Q: What does r2SCAN+rVV10 give for tetragonal Cl4 Re1 Te2 (I-4)?
A: The volume of the unit cell is 1589 Å³ and the number of formula units Z is 8.

Q: What does r2SCAN meta-GGA give for orthorhombic Mn2 Pd5 Zn1 (Cmmm)?
A: The cell volume (Z = 2) is 234.9 Å³.

Q: What does r2SCAN meta-GGA give for Cs3Au2Cl (Immm)?
A: The cell volume V is 555.9 Å³, the number of atoms in the cell is 12 and the volume per atom is 46.32 Å³.

Q: What does DFT (PBE) give for cubic perovskite NaMgF₃?
A: The unit cell volume (5 atoms) is 61.37 Å³ and the volume per atom is 12.27 Å³.

Q: What does r2SCAN+U+rVV10 give for monoclinic C1 O3 Ti1 (P2₁)?
A: The cell volume (80 atoms) is 914.4 Å³.

Task: estimate the r2SCAN+rVV10 result for wurtzite HgTe (P6₃mc).
Answer: unit cell volume (4 atoms) 139.1 Å³

Q: What does r2SCAN meta-GGA give for tetragonal Ca1 Ga8 Pd4 (I4/mmm)?
A: The unit-cell volume is 424.6 Å³, the number of formula units Z is 2 and the volume per atom is 16.33 Å³.

Q: What does SevenNet-l3i5 (machine-learned potential) give for WPbSi2O8 (Pmmm)?
A: The unit cell volume is 130.6 Å³ and the number of atoms in the cell is 12.

Task: estimate the r2SCAN+rVV10 result for orthorhombic Cs1 Pd1 Se2 Tl1 (Imm2).
Answer: unit-cell volume (Z = 2) 295.9 Å³

Q: What does r2SCAN+rVV10 give for orthorhombic Al1 Ca2 Na1 Si2 (Ibam)?
A: The unit-cell volume is 553.4 Å³ and the number of formula units Z is 4.

Q: What does r2SCAN+rVV10 give for CrVS4 (P-6m2)?
A: The unit cell volume is 104.3 Å³, the number of atoms in the cell is 6 and the volume per atom is 17.38 Å³.

Task: estimate the PBE+D3 result for chalcopyrite CdSnAs₂ (I-42d).
Answer: unit-cell volume 451.8 Å³ and number of atoms in the cell 16

Task: estimate the DFT (PBEsol) result for MgPrGa (P-62m).
Answer: unit cell volume (Z = 3) 209.2 Å³

Q: What does r2SCAN meta-GGA give for NaCaCd2GeBi (P21/m)?
A: The unit cell volume (12 atoms) is 307.3 Å³.

Task: estimate the r2SCAN meta-GGA result for monoclinic Ga2 Nb1 O8 Sb1 (Cm).
Answer: volume of the conventional unit cell 297.8 Å³ and number of atoms in the cell 24

Q: What does r2SCAN meta-GGA give for rhombohedral Ba9 O24 Si6 Y2 (R-3)?
A: The unit-cell volume (hexagonal axes, 123 atoms) is 1940 Å³.

Task: estimate the DFT (PBEsol) result for cubic P1 Sc1 (F-43m).
Answer: cell volume V (Z = 4) 202.6 Å³

Q: What does MACE-MPA-0 (machine-learned potential) give for rhombohedral Se1 Te1 Zn2 (R3m)?
A: The unit cell volume (hexagonal axes) is 320.3 Å³, the number of formula units Z is 3 and the volume per atom is 26.69 Å³.

Q: What does r2SCAN+U+rVV10 give for monoclinic F15 Ti4 (P2₁)?
A: The cell volume V (Z = 2) is 633.8 Å³.

Q: What does PET-OMAD-S (machine-learned potential) give for tetragonal Al2 Ga1 N4 Y1 (I4/mmm)?
A: The unit-cell volume is 167.7 Å³ and the number of atoms in the cell is 16.

Q: What does PBE+D3 give for D023 ZrAl3 (I4/mmm)?
A: The cell volume is 269.1 Å³ and the number of atoms in the cell is 16.

Q: What does PET-OMat-S (machine-learned potential) give for orthorhombic Co1 Ni2 Pt1 (F222)?
A: The unit-cell volume (Z = 4) is 193.6 Å³ and the volume per atom is 12.10 Å³.

Q: What does r2SCAN+U give for rhombohedral Fe1 Ni2 O6 Sb1 (R-3)?
A: The cell volume V (hexagonal axes, Z = 3) is 325.8 Å³.

Task: estimate the r2SCAN+rVV10 result for trigonal Po2 Pt1 (P-3m1).
Answer: cell volume V 82.86 Å³ and number of atoms in the cell 3